| Compound | Symmetry | Theory | m*_DOS,h [m_e] | Hole effective density of states (Nv) at 300 K [cm⁻³] | Energy separation ΔE to the next valence band [eV] |
|---|---|---|---|---|---|
| bobierrite (Mg3(PO4)2·8H2O) | - | r2SCAN+rVV10 | 16 | 1.6e+21 | 0.00 |
| LaS2Br2 | C2/m | r2SCAN+rVV10 | 17 | 1.7e+21 | 0.34 |
| AuO | C2/m | r2SCAN+rVV10 | 2.3 | 9e+19 | 1.74 |